Simulation summary

C6H18Cl2N18NiO4 (space group P3) by r2SCAN+rVV10 → main component V_zz of the EFG tensor at Ni 0.82 ×10²¹ V/m², η of the EFG at Ni 0.00, Ni NQCC (absolute value) 3.23 MHz, maximum nickel nuclear quadrupole resonance (NQR) frequency 1.61 MHz
scandium chromite (ScCrO3) (space group P2_13) by r2SCAN+U → main component V_zz of the EFG tensor at Sc -0.31 ×10²¹ V/m², η of the EFG at Sc 0.24, Sc NQCC (absolute value) 1.67 MHz, maximum scandium nuclear quadrupole resonance (NQR) frequency 0.356 MHz, main component V_zz of the EFG tensor at Cr -0.80 ×10²¹ V/m², η of the EFG at Cr 0.10
Cu2RuZr3 (space group P-3m1) by r2SCAN meta-GGA → main component V_zz of the EFG tensor at Ru -1.51 ×10²¹ V/m², η of the EFG at Ru 0.00, Ru NQCC (absolute value) 16.7 MHz, maximum ruthenium nuclear quadrupole resonance (NQR) frequency 5.02 MHz, main component V_zz of the EFG tensor at Cu -0.10 ×10²¹ V/m², η of the EFG at Cu 0.00
InZrY2C (space group P4/mmm) by r2SCAN meta-GGA → main component V_zz of the EFG tensor at In -4.86 ×10²¹ V/m², η of the EFG at In 0.00, In NQCC (absolute value) 90.8 MHz, maximum indium nuclear quadrupole resonance (NQR) frequency 15.1 MHz, main component V_zz of the EFG tensor at C -0.82 ×10²¹ V/m², η of the EFG at C 0.00
Cu2Si2As3P (space group C2) by r2SCAN meta-GGA → main component V_zz of the EFG tensor at Cu -2.13 ×10²¹ V/m², η of the EFG at Cu 0.51, Cu NQCC (absolute value) 11.3 MHz, maximum copper nuclear quadrupole resonance (NQR) frequency 5.91 MHz, main component V_zz of the EFG tensor at Si -0.57 ×10²¹ V/m², η of the EFG at Si 0.55
GaZnHf (space group Imma) by r2SCAN meta-GGA → main component V_zz of the EFG tensor at Zn 3.57 ×10²¹ V/m², η of the EFG at Zn 0.61, Zn NQCC (absolute value) 10.5 MHz, maximum zinc nuclear quadrupole resonance (NQR) frequency 2.97 MHz, main component V_zz of the EFG tensor at Ga 5.81 ×10²¹ V/m², η of the EFG at Ga 0.38
LuAP (LuAlO3) (space group I4/mcm) by r2SCAN meta-GGA → main component V_zz of the EFG tensor at Lu -32.1 ×10²¹ V/m², η of the EFG at Lu 0.00, Lu NQCC (absolute value) 2712 MHz, maximum lutetium nuclear quadrupole resonance (NQR) frequency 581 MHz, main component V_zz of the EFG tensor at Al -0.55 ×10²¹ V/m², η of the EFG at Al 0.00
RbMgScBr6 (space group P-31c) by r2SCAN+rVV10 → main component V_zz of the EFG tensor at Br -11.5 ×10²¹ V/m², η of the EFG at Br 0.55, Br NQCC (absolute value) 86.1 MHz, maximum bromine nuclear quadrupole resonance (NQR) frequency 45.2 MHz
TlFe(CO3)2 (space group R-3) by r2SCAN+U → main component V_zz of the EFG tensor at Tl -11.5 ×10²¹ V/m², η of the EFG at Tl 0.00, main component V_zz of the EFG tensor at Fe 1.24 ×10²¹ V/m², η of the EFG at Fe 0.06, main component V_zz of the EFG tensor at C 2.89 ×10²¹ V/m², η of the EFG at C 0.01
BiVTi (space group I4/mmm) by r2SCAN+rVV10 → main component V_zz of the EFG tensor at Ti 0.89 ×10²¹ V/m², η of the EFG at Ti 0.00, Ti NQCC (absolute value) 5.31 MHz, maximum titanium nuclear quadrupole resonance (NQR) frequency 1.14 MHz, main component V_zz of the EFG tensor at V 1.99 ×10²¹ V/m², η of the EFG at V 0.00
CuFrF3 (space group P4/mbm) by r2SCAN meta-GGA → main component V_zz of the EFG tensor at Fr 6.99 ×10²¹ V/m², η of the EFG at Fr 0.00, main component V_zz of the EFG tensor at Cu -12.3 ×10²¹ V/m², η of the EFG at Cu 0.17, Cu NQCC (absolute value) 65.5 MHz, maximum copper nuclear quadrupole resonance (NQR) frequency 32.9 MHz
IrZr6Se2 (space group P-62m) by r2SCAN meta-GGA → main component V_zz of the EFG tensor at Se -4.72 ×10²¹ V/m², η of the EFG at Se 0.00
BaYAlS4 (space group P21/m) by r2SCAN+rVV10 → main component V_zz of the EFG tensor at Ba -7.94 ×10²¹ V/m², η of the EFG at Ba 0.16, Ba NQCC (absolute value) 45.3 MHz, maximum barium nuclear quadrupole resonance (NQR) frequency 22.8 MHz, main component V_zz of the EFG tensor at Y 6.91 ×10²¹ V/m², η of the EFG at Y 0.91
Hf2Nb4C3S3 (space group C2/c) by r2SCAN meta-GGA → main component V_zz of the EFG tensor at Hf 1.14 ×10²¹ V/m², η of the EFG at Hf 0.79, Hf NQCC (absolute value) 93.0 MHz, maximum hafnium nuclear quadrupole resonance (NQR) frequency 18.6 MHz
InPb5Br11 (space group C2/m) by r2SCAN+rVV10 → main component V_zz of the EFG tensor at In -0.96 ×10²¹ V/m², η of the EFG at In 0.92, In NQCC (absolute value) 17.9 MHz, maximum indium nuclear quadrupole resonance (NQR) frequency 2.76 MHz
InZnTiZr (space group P4mm) by r2SCAN meta-GGA → main component V_zz of the EFG tensor at In -12.8 ×10²¹ V/m², η of the EFG at In 0.00, In NQCC (absolute value) 239 MHz, maximum indium nuclear quadrupole resonance (NQR) frequency 39.9 MHz